compound & symmetry & theory & result \\
\hline
LiCu$_2$P$_2$ & I4/mmm, no. 139 & r2SCAN meta-GGA & unit cell volume (Z = 2) 141.3 Å³ \\
angelellite (Fe$_4$O$_3$(AsO$_4$)$_2$) & - & r²SCAN+U & unit cell volume 191.1 Å³; number of formula units Z 1 \\
HfZrS$_3$Te & P3m1, no. 156 & rev-vdW-DF2 & unit cell volume 145.4 Å³; number of formula units Z 1 \\
RbAg$_3$ZrS$_4$ & P-43m, no. 215 & r²SCAN+rVV10 & unit cell volume 250.4 Å³; number of atoms in the cell 9 \\
Al3Si4Sb3 & R-3m & r²SCAN+rVV10 & unit cell volume (hexagonal axes, 30 atoms) 720.3 Å³ \\
V6NiSn & Pm-3 & SevenNet-l3i5 (machine-learned potential) & unit cell volume (Z = 1) 112.0 Å³ \\
Cs2Ca2PAs & I-4m2 & r2SCAN meta-GGA & unit cell volume 1734 Å³; number of atoms in the cell 48; volume per atom 36.13 Å³ \\
MgYGa & P-62m, no. 189 & DFT-LDA & unit cell volume (Z = 3) 190.5 Å³ \\
Sc$_3$NiGa$_3$Ge$_2$ & P-62m, no. 189 & DFT (PBEsol) & unit cell volume 147.7 Å³; number of atoms in the cell 9 \\
Ga5P2As3 & C2 & DFT (PBEsol) & unit cell volume 431.7 Å³; number of formula units Z 2 \\
magnesium metasilicate & C2/m, no. 12 & rigid-ion Morse (force field) & unit cell volume (20 atoms) 203.0 Å³ \\
alpha-quartz silica & P3$_2$21, no. 154 & DFT (PBEsol) & unit cell volume 116.1 Å³; number of atoms in the cell 9 \\
GeSi$_7$ & R3m, no. 160 & DFT-LDA & unit cell volume (hexagonal axes) 481.7 Å³; number of formula units Z 3; volume per atom 20.07 Å³ \\
LaPdMgGa$_2$ & F222, no. 22 & BEEF-vdW & unit cell volume (20 atoms) 428.9 Å³ \\
Sc$_3$MnRu$_2$ & P4/mmm, no. 123 & DFT (PBEsol) & unit cell volume 97.94 Å³; number of formula units Z 1 \\
CsFe$_2$O$_4$ & P-1, no. 2 & r²SCAN+U & unit cell volume (14 atoms) 216.6 Å³; volume per atom 15.47 Å³ \\
ordered Mg$_{0.5}$Zn$_{0.5}$O & R-3m, no. 166 & mBEEF & unit cell volume (hexagonal axes) 115.3 Å³; number of atoms in the cell 12 \\
Hf$_2$ZrS$_2$Se$_4$ & Cm, no. 8 & r²SCAN+D3(BJ) & unit cell volume (Z = 2) 440.0 Å³; volume per atom 24.45 Å³ \\
InGa$_2$AuSb$_4$ & Pm, no. 6 & DFT (PBE) & unit cell volume (Z = 1) 251.8 Å³; volume per atom 31.48 Å³ \\
Sr$_2$CoGe$_2$O$_7$ & P-42$_1$m, no. 113 & r2SCAN meta-GGA & unit cell volume (Z = 2) 355.4 Å³ \\
AgPbBr$_2$Cl & Pm, no. 6 & HSE06 hybrid DFT & unit cell volume 186.2 Å³; number of formula units Z 1 \\
La$_2$Sc$_4$Ge$_3$O$_2$ & I4/mmm, no. 139 & r2SCAN meta-GGA & unit cell volume (Z = 2) 443.7 Å³ \\
Y$_5$Fe$_2$S$_2$ & Cmcm, no. 63 & r2SCAN meta-GGA & unit cell volume 794.9 Å³; number of atoms in the cell 36; volume per atom 22.08 Å³ \\
indium(I) sulfide & Pn-3m, no. 224 & WC & unit cell volume 259.5 Å³; number of formula units Z 2 \\